{"compound": "ScTa4Mn5", "space_group": "P4/mmm", "method": "DFT (r2SCAN)", "unscreened plasma energy of free electrons [eV]": 3.63, "least unscreened plasma energy over polarisations [eV]": 1.82, "lowest plasmon [eV]": 20.50, "sunlight absorbed by an opaque piece [%]": 44, "daylight through a 10 nm film [%]": 18, "width of hyperbolic range [eV]": 0.00}